Simulation summary

rhombohedral Na<sub>2</sub>RuBr<sub>6</sub> (sodium ruthenium bromide) [R-3, no. 148], on the lattice of Ag2RuBr6
functional: PBEsol+SOC
magnetization M: 0.2 μB per atom

tetragonal bismuth silicon oxide [I-4, no. 82]
functional: HSE06 hybrid DFT
magnetization M: 0.0 μB per atom

monoclinic Zr<sub>3</sub>Ta<sub>2</sub>C<sub>5</sub> (zirconium tantalum carbide) [C2/m, no. 12]
functional: r2SCAN meta-GGA
magnetization M: 0.0 μB per atom

tetragonal NiAsO<sub>4</sub> [I4<sub>1</sub>md, no. 109]
functional: r2SCAN+U
magnetization M: 0.2 μB per atom

tetragonal intermetallic Mn<sub>4</sub>Co<sub>3</sub>Fe [P4/mmm, no. 123]
functional: DFT-LDA
magnetization M: 1.8 μB per atom

rhombohedral Ni<sub>2</sub>FeRhO<sub>6</sub> (nickel iron rhodium oxide) [R3, no. 146]
functional: r2SCAN+U
magnetization M: 0.7 μB per atom

tetragonal intermetallic Ta<sub>5</sub>HgBi<sub>2</sub> [P4/mmm, no. 123]
functional: r2SCAN meta-GGA
magnetization M: 0.0 μB per atom

hexagonal intermetallic UPdIn [P-62m, no. 189]
functional: r2SCAN meta-GGA
magnetization M: 0.0 μB per atom
experiment: saturation moment per atom = 0.05 μB (Fe2P type, polycrystal, 4.2 K, spontaneous moment)

monoclinic Ti<sub>4</sub>V<sub>2</sub>N<sub>3</sub>S<sub>3</sub> [C2/c, no. 15]
functional: r2SCAN meta-GGA
magnetization M: 0.0 μB per atom

ZnMn2CrO6 [R3], +1.5% biaxial strain in the (0001) plane
functional: r2SCAN meta-GGA
magnetization M: 0.4 μB per atom

szomolnokite (FeSO<sub>4</sub>·H<sub>2</sub>O)
functional: r2SCAN0
remark: in its own antiferromagnetic order
magnetization M: 0.0 μB per atom

rhombohedral intermetallic Fe<sub>4</sub>CoAl<sub>2</sub> [R-3m, no. 166]
functional: r2SCAN meta-GGA
magnetization M: 1.5 μB per atom

rhombohedral Cu<sub>3</sub>NiTi<sub>8</sub>S<sub>16</sub> (copper nickel titanium sulfide) [R3m, no. 160]
functional: r2SCAN meta-GGA
magnetization M: 0.1 μB per atom

cubic ZnMn<sub>2</sub>S<sub>4</sub> (zinc manganese sulfide) [Fd-3m, no. 227]
functional: r2SCAN meta-GGA
magnetization M: 1.1 μB per atom

triclinic C<sub>26</sub>H<sub>34</sub>N<sub>8</sub>NiO<sub>6</sub>S<sub>2</sub> [P-1, no. 2]
functional: r2SCAN+rVV10
magnetization M: 0.0 μB per atom

CrIr6Ti [P-6m2, hexagonal]
functional: r2SCAN meta-GGA
magnetization M: 0.0 μB per atom